{"formula": "Ag₂SrSiS₄", "sg": "I4̄2m", "xc": "r²SCAN", "magnetic moment [μB per formula unit]": 0.00}